formula; functional; remark; result
amorphous Pr0.6Ge0.4O1.7 deposited on GaN; r2SCAN with hybrid band edges; "a learned potential made the glass; 4f levels left out"; valence-band offset ΔE_v (barrier for holes) 0.698 eV
amorphous Sr2Tb2O5 deposited on GaN; r2SCAN with hybrid band edges; "a learned potential made the glass; 4f levels left out"; valence-band offset ΔE_v (barrier for holes) 0.488 eV
monolayer PbI2 on Bi(01-12); r2SCAN+rVV10 with HSE06 band edges; this method failed a lab check: a barrier's change between two contacts, against spectra; Schottky barrier Φ_p 2.66 eV
amorphous Ti0.8Hf0.2O2 deposited on 1L WSe2; r2SCAN with hybrid band edges; "a learned potential made the glass; this method failed its lab check"; valence-band offset ΔE_v (barrier for holes) 3.11 eV
amorphous Ta2O5 deposited on GaN(0001); r2SCAN with dielectric-dependent hybrid r2SCAN band edges; "a learned potential made the glass; doubtful; this method failed its lab check"; valence-band offset ΔE_v (barrier for holes) 0.90 eV
Pt(111) [Fm-3m] deposited on PbI2(0001) [P63mc] [4H polytype]; r2SCAN+rVV10 with HSE06 band edges; this method failed a lab check: a barrier's change between two metals on one substrate; Schottky barrier Φ_p 1.80 eV
1L BiOBr contacted by ZrSiSe; r2SCAN+rVV10 with HSE06 band edges; this method failed a lab check: a barrier's change between two contacts, against spectra; Schottky barrier Φ_p 3.045 eV
largely disordered Al3Pt on amorphous HfO2; r2SCAN with HSE06 band edges; "a learned potential made the glass; doubtful"; Schottky barrier Φ_p 4.391 eV
crystalline Ti gate electrode on amorphous ZrO2, interfacial oxygen 2 nm⁻²; r2SCAN with HSE06 band edges; "a learned potential made the glass; doubtful"; Schottky barrier Φ_p 4.11 eV
Fm-3m YH2(111) on R-3m Bi2Se3(0001); r2SCAN+rVV10 with HSE06 band edges; this method failed a lab check: a barrier's change between two metals on one substrate; Schottky barrier Φ_p 1.15 eV
amorphous Ge2Sc2O7 on 4H-SiC; r2SCAN with hybrid band edges; a learned potential made the glass; valence-band offset ΔE_v (barrier for holes) 2.563 eV
Fm-3m TiN(100) on C2/c Bi2Se3O10(11-1); r2SCAN+rVV10 with HSE06 band edges; this method failed a lab check: a barrier's change between two metals on one substrate; Schottky barrier Φ_p 4.16 eV
amorphous Al0.5Si0.5O0.7N0.7 on 4H-SiC; r2SCAN with hybrid band edges; a learned potential made the glass; valence-band offset ΔE_v (barrier for holes) 1.28 eV
Hf3Ru gate electrode on amorphous HfSiO4; r2SCAN with HSE06 band edges; "a learned potential made the glass; doubtful"; Schottky barrier Φ_p 4.84 eV
crystalline Hf3ScN4 gate electrode on amorphous Al2O3; r2SCAN with HSE06 band edges; "a learned potential made the glass; doubtful"; Schottky barrier Φ_p 5.351 eV
CuTi on amorphous HfO2; r2SCAN with HSE06 band edges; "a learned potential made the glass; doubtful"; Schottky barrier Φ_p 4.174 eV
crystalline HfTa gate electrode on amorphous ZrO2, interfacial oxygen 7 nm⁻²; r2SCAN with HSE06 band edges; "a learned potential made the glass; doubtful"; Schottky barrier Φ_p 4.294 eV
amorphous Ga0.8Hf0.2O1.6 deposited on GaN; r2SCAN with hybrid band edges; a learned potential made the glass; valence-band offset ΔE_v (barrier for holes) 1.123 eV
largely disordered NbTl gate electrode on amorphous Al2O3; r2SCAN with HSE06 band edges; "a learned potential made the glass; doubtful"; Schottky barrier Φ_p 4.663 eV
Pt3Bi gate electrode on amorphous HfSiO4; r2SCAN with HSE06 band edges; "a learned potential made the glass; doubtful"; Schottky barrier Φ_p 3.79 eV
amorphous Ga2Si2O7 deposited on GaN; r2SCAN with hybrid band edges; a learned potential made the glass; valence-band offset ΔE_v (barrier for holes) 1.463 eV
crystalline Mo3Rh gate electrode on amorphous ZrO2, interfacial oxygen 7 nm⁻²; r2SCAN with HSE06 band edges; "a learned potential made the glass; doubtful"; Schottky barrier Φ_p 3.045 eV
crystalline Al3Tc gate electrode on amorphous ZrO2; r2SCAN with HSE06 band edges; "a learned potential made the glass; doubtful"; Schottky barrier Φ_p 4.062 eV
Cu3Mo gate electrode on amorphous ZrO2; r2SCAN with HSE06 band edges; "a learned potential made the glass; doubtful"; Schottky barrier Φ_p 3.898 eV